Computed values

[r2SCAN] rhombohedral Pa4CmO10 (#166): formation energy per atom including spin-orbit coupling = -3.867 eV atom⁻¹, Fermi-level DOS including spin-orbit effects = 0.61 per eV per atom